Task: estimate the rev-vdW-DF2 result for VSe2 (vanadium selenide) (R3m, #160).
Answer: total spin moment per formula unit 0.36 μB

Q: What does r²SCAN+rVV10 give for TlTaCl6 (thallium tantalum chloride) (P-1, #2)?
A: The total spin moment per formula unit is 0.00 μB.

Q: What does DFT-r2SCAN give for intermetallic MnAgCu2 (R-3m, #166)?
A: The total spin moment per formula unit is 0.00 μB.

Q: What does DFT-r2SCAN give for Bi2In2Co2O9 (bismuth indium cobalt oxide) (Pbam, #55)?
A: The total spin moment per formula unit is 0.00 μB.

Q: What does r²SCAN+rVV10 give for TlTaF8 (Cmmm)?
A: The total spin moment per formula unit is 0.00 μB.

Q: What does r²SCAN+U+rVV10 give for Ni2I3Br (C2/m, #12)?
A: The total spin moment per formula unit is 0.00 μB.

Task: estimate the DFT-PBEsol result for intermetallic NpCo2 (Fd-3m, #227) (remark: another spin order may be lower).
Answer: total spin moment per formula unit 2.02 μB

Task: estimate the DFT (LDA) result for RbCuCoTe2 (rubidium copper cobalt telluride) (I-4m2, #119) (remark: another spin order may be lower).
Answer: total spin moment per formula unit 2.29 μB